DFT results

Pb3O2(OH)Cl (Pmc21)
functional: r2SCAN+rVV10
B0: 33 GPa

CsKSn2O3 (C2)
functional: DFT-PBEsol
B0: 22 GPa

Nb3O6Sn (P63/mcm)
functional: DFT-r2SCAN
B0: 123 GPa

Cr5Si (Cmmm)
functional: DFT-r2SCAN
B0: 95 GPa

Na3MgHP2O8 (P-1)
functional: DFT-r2SCAN
B0: 79 GPa

CrTi4 (I4/m)
functional: DFT-PBEsol
B0: 126 GPa

H3O3Sc (R-3)
functional: DFT-r2SCAN
B0: 77 GPa

FLiSeSr (P4/nmm)
functional: PET-MAD-S 1.6 (machine-learned potential)
B0: 45 GPa

Ti2Ni2Zn (P4/mbm)
functional: DFT-r2SCAN
B0: 156 GPa

FeMnSi2Y2 (P-4m2)
functional: DFT-r2SCAN
B0: 87 GPa

HfAu6Ga (P4/mmm)
functional: DFT-PBEsol
B0: 150 GPa

HfMn4Nb (P63mc)
functional: DFT-PBEsol
B0: 216 GPa

Cr3GaN (P-4m2)
functional: DFT-r2SCAN
B0: 128 GPa

ordered In0.75Al0.25Bi (P-43m)
functional: r2SCAN+rVV10
B0: 23 GPa

AlAs2Li3Mo2O14 (P-1)
functional: DFT-r2SCAN
B0: 86 GPa

GePd2SiTa2 (Pmc21)
functional: DFT-PBEsol
B0: 213 GPa

AsGe3Te6 (P21/m)
functional: r2SCAN+rVV10
B0: 28 GPa

Pd2SbY5 (I4/mcm)
functional: DFT-r2SCAN
B0: 70 GPa

Ru3Sm2Sn5 (I-43m)
functional: DFT-r2SCAN
B0: 117 GPa

CuRu5W2 (Amm2)
functional: PET-OMAD-S (machine-learned potential)
B0: 296 GPa

SrNi2P2 (I4/mmm)
functional: DFT-r2SCAN
B0: 81 GPa

orthorhombic InS
functional: r2SCAN+rVV10
B0: 35 GPa

BaHg (Pm-3m)
functional: r2SCAN+rVV10
B0: 30 GPa

Fe13Rh3 (P4/mmm)
functional: DFT-r2SCAN
B0: 197 GPa